First-principles data

* RbMgH2F (P4/mmm, #123), uniaxial [110] strain of +0.75%: HSE06 calculated smallest direct gap 4.990 eV, energy relative to the unstrained cell 0.193 meV/atom, uniaxial stress, positive in tension 0.594 GPa
* NiAs-type CoSb: r2SCAN net magnetic moment 0.00 μB per atom
* Pb2TbUS6 (R3): r2SCAN+rVV10 (remark: 4f levels left out) energy above hull 50 meV/atom, density 6.25 g/cm³, net moment without 4f moments 0.00 μB per formula unit, formation energy with spin-orbit coupling -1.328 eV/atom
* PbPuBr6 (lead plutonium bromide) (C2/m, #12): r2SCAN+rVV10 energy above hull 33 meV/atom, cohesive energy 3.31 eV/atom, density 5.47 g/cm³, formation energy with spin-orbit coupling -1.331 eV/atom
* Fr2Tl3F5 (francium thallium fluoride) (C2/m, #12): r2SCAN shifted to the HSE06 gap onset of direct absorption at 1 per μm 3.69 eV, calculated onset above band gap 0.00 eV, onset of direct absorption at 10 per μm 4.24 eV, direct absorption at 589 nm 0.00 per μm, efficiency of an ideal solar cell 0.5 μm thick by direct absorption 0.6 %
* HfPd4Au4 (I4/mmm): r2SCAN states at Fermi level with spin-orbit coupling 0.21 per eV per atom
* NbV2O7 (Pa-3): r2SCAN+U mean Bader charge (Nb) 2.89 e, mean Bader charge (V) 2.28 e, mean Bader charge (O) -1.07 e
* PtCuZn2 (I4/mmm): r2SCAN shear modulus 46.6 GPa, Young's modulus 128 GPa, Poisson ratio 0.37, density 12.1 g/cm³, hydrostatic bulk modulus 164 GPa, universal anisotropy index 1.7